compound	symmetry	method	result
RbGa₂I₈	C2/m	r2SCAN+rVV10	volume of the unit cell 1102 Å³; number of formula units Z 2
CePtSi	I4₁md	r2SCAN meta-GGA	cell volume 249.0 Å³; number of atoms in the cell 12; volume per atom 20.75 Å³
Hf₂MnFe₂Ga	Cmcm	r2SCAN meta-GGA	unit-cell volume 360.2 Å³; number of formula units Z 4
LaTaAs₂	R3̄m	HSE06 hybrid DFT	unit cell volume (hexagonal axes) 267.1 Å³; number of atoms in the cell 12
TaNbB	Cmcm	r2SCAN+rVV10	unit cell volume (12 atoms) 161.9 Å³; volume per atom 13.49 Å³
Fe₄Pd₅Pt₂	C2/m	r2SCAN meta-GGA	unit cell volume (22 atoms) 313.1 Å³; volume per atom 14.23 Å³
Li₂SO₄·H₂O	P2₁	rev-vdW-DF2	unit cell volume 206.6 Å³; number of formula units Z 2
ZrSiC₂	P6₃mc	DFT (PBEsol)	unit-cell volume (8 atoms) 105.6 Å³
SrRuTeO₆	P312	MACE-MPA-0+D3(BJ) (machine-learned potential)	volume of the unit cell (9 atoms) 130.0 Å³; volume per atom 14.44 Å³
rutile HfO2	P42/mnm	SevenNet-l3i5+D3(BJ) (machine-learned potential)	unit cell volume 75.37 Å³; number of formula units Z 2
Bi2Sb2SeTe5	P2/m	PBE+D3(BJ)	unit cell volume (10 atoms) 318.9 Å³
Ni2Ga2Ge	P-3m1	r2SCAN meta-GGA	volume of the unit cell 68.45 Å³; number of formula units Z 1; volume per atom 13.69 Å³
SrIr4Al2Si2	P4/mmm	DFT (PBEsol)	unit cell volume 140.0 Å³; number of formula units Z 1
YInGa4Al2N8	Pm	DFT (PBEsol)	conventional cell volume 197.7 Å³; number of formula units Z 1; volume per atom 12.36 Å³
α-FeMoO₄	-	r2SCAN+U	unit-cell volume (Z = 8) 620.2 Å³
Cs₂CuBiF₆	P4/mmm	PBE+U	unit cell volume (10 atoms) 211.6 Å³
Na₂YSe₂F	Cmmm	RPBE	unit-cell volume 303.3 Å³; number of atoms in the cell 12
GeSc₂Te₄	R3m	rev-vdW-DF2	volume of the unit cell (hexagonal axes, 21 atoms) 606.5 Å³; volume per atom 28.88 Å³
C2H4N2S2	P21/c	PET-OMat-S+D3(BJ) (machine-learned potential)	volume of the conventional unit cell 236.1 Å³; number of formula units Z 2
Mg₃BeO₄	Pca2₁	r2SCAN meta-GGA	unit cell volume (Z = 4) 285.1 Å³; volume per atom 8.910 Å³
SnSi₄Ge₃C₂	Imm2	PET-MAD-S 1.6 (machine-learned potential)	unit cell volume 345.2 Å³; number of atoms in the cell 20
post-perovskite MgGeO3	Cmcm	PET-OMAD-S (machine-learned potential)	unit-cell volume (20 atoms) 183.4 Å³
Ba₇LaRh₃	Cm	vdW-DF-cx	volume of the conventional unit cell 929.7 Å³; number of atoms in the cell 22
HfZrC₂	P4/mmm	PET-MAD-S 1.6 (machine-learned potential)	unit-cell volume 51.32 Å³; number of formula units Z 1; volume per atom 12.83 Å³
CsRb₂AlF₆	P2₁/m	r2SCAN meta-GGA	unit cell volume (Z = 2) 357.6 Å³
LiTlO	P4/nmm	rev-vdW-DF2	volume of the conventional unit cell (Z = 2) 90.48 Å³
WFeGa₂Ge₂	P4̄m2	DFT-LDA	volume of the unit cell 91.68 Å³; number of atoms in the cell 6
ilmenite-type NaNbO₃	R3̄	DFT (PBE)	cell volume (hexagonal axes) 398.4 Å³; number of formula units Z 6; volume per atom 13.28 Å³
Cu₂ZnGe₅P₈	P1	r2SCAN+rVV10	unit cell volume 306.1 Å³; number of atoms in the cell 16; volume per atom 19.13 Å³
BeCd₃HgS₅	P1	r2SCAN meta-GGA	unit cell volume 228.1 Å³; number of formula units Z 1; volume per atom 22.81 Å³
Cs₄ZnSnBi₂Te₂	Pccm	HSE06 hybrid DFT	unit cell volume 945.2 Å³; number of atoms in the cell 20
HfV₂S₄	P2₁2₁2	r2SCAN meta-GGA	cell volume V 254.2 Å³; number of atoms in the cell 14